Calculated properties

Q: What does r2SCAN+U give for CoK4Mo3O12 (space group P-1, #2)?
A: The total magnetic moment is 0.00 μB/formula unit.

Q: What does DFT-r2SCAN give for CsBeSi3P5 (space group C2/c)?
A: The total magnetic moment is 0.00 μB/formula unit.

Task: estimate the DFT-PBE result for GaMnSn2V (space group Cmce, #64) (remark: another spin order may be lower).
Answer: total magnetic moment 2.3 μB/formula unit

Q: What does DFT-r2SCAN give for Mn2PbSb (space group P-6m2, #187) (remark: other calculations of this phase find no net moment)?
A: The total magnetic moment is 7.03 μB/formula unit.

Task: estimate the DFT-r2SCAN result for Cr3N4Ti (space group Pm-3m, #221) (remark: not the ground state).
Answer: total magnetic moment 8.44 μB/formula unit

Task: estimate the DFT-r2SCAN result for 6H-Ba3Ir2O9Sm (remark: 4f moments left out).
Answer: total magnetic moment 0.00 μB/formula unit

Task: estimate the DFT-PBE result for As3Li5Mg2Rh2 (space group P3m1, #156).
Answer: total magnetic moment 0.00 μB/formula unit

Task: estimate the r2SCAN+rVV10 result for Mo2O7Rb2 (space group P21/c, #14).
Answer: total magnetic moment 0.00 μB/formula unit

Task: estimate the DFT-r2SCAN result for Li2NaSb3Zn3 (space group P3m1, #156).
Answer: total magnetic moment 0.00 μB/formula unit

Task: estimate the DFT-r2SCAN result for B8FeRh18Zn10 (space group P4/mbm, #127).
Answer: total magnetic moment 4.68 μB/formula unit

Task: estimate the DFT-r2SCAN result for Al6Ga4Ge36Sr7 (space group P23, #195).
Answer: total magnetic moment 0.00 μB/formula unit

Task: estimate the rev-vdW-DF2 result for TiNbAu (space group P4/nmm).
Answer: total magnetic moment 0.00 μB/formula unit

Task: estimate the DFT-r2SCAN result for FeV3Zr2 (space group R-3m, #166).
Answer: total magnetic moment 1.07 μB/formula unit

Task: estimate the DFT-r2SCAN result for B12Ba7Ir12 (space group R-3m, #166).
Answer: total magnetic moment 0.92 μB/formula unit

Task: estimate the r2SCAN+rVV10 result for C16H12B2Mn2O6 (space group P21/c, #14).
Answer: total magnetic moment 0.00 μB/formula unit

Q: What does WC give for GdN (space group Fm-3m)?
A: The total magnetic moment is 7.00 μB/formula unit.